## Gd(SH)S [P21/m]
DFT (r2SCAN) results
centroid of the occupied S 3p PDOS (E_VBM = 0): -1.94 eV

## CsTlPbBr6 [P312]
r2SCAN+rVV10 results
centroid of the occupied Pb 6s PDOS (E_VBM = 0): -6.09 eV
Pb 6p PDOS per atom integrated over occupied states: 1.3
Br 4p PDOS per atom integrated over occupied states: 5.4
centroid of the occupied Br 4p PDOS (E_VBM = 0): -1.36 eV

## InCr3S5 [C2/m]
DFT (r2SCAN) results
centroid of the occupied S 3p PDOS (E_VBM = 0): -3.22 eV

## CsHgSiTe3 [C2/m]
r2SCAN+rVV10 results
centroid of the occupied Te 5s PDOS (E_VBM = 0): -10.54 eV
Te 5p PDOS per atom integrated over occupied states: 4.6
centroid of the occupied Te 5p PDOS (E_VBM = 0): -1.87 eV

## Cs3GeCl6 [P2_1/c]
r2SCAN+rVV10 results
centroid of the occupied Cl 3p PDOS (E_VBM = 0): -2.91 eV

## CsHo3Te5 [Pnma]
r2SCAN+rVV10 results
centroid of the occupied Te 5p PDOS (E_VBM = 0): -1.95 eV

## CsPuI6 [P-1]
r2SCAN+U results
centroid of the occupied I 5p PDOS (E_VBM = 0): -1.40 eV

## RbAgZrSeS2 [P2_1/m]
r2SCAN+rVV10 results
centroid of the occupied Se 4p PDOS (E_VBM = 0): -2.62 eV
S 3p PDOS per atom integrated over occupied states: 4.8
centroid of the occupied S 3p PDOS (E_VBM = 0): -3.20 eV